Simulation summary

beta-Ga2Se3 [Cc]
functional: revPBE
conventional cell volume: 549.4 Å³
number of formula units Z: 4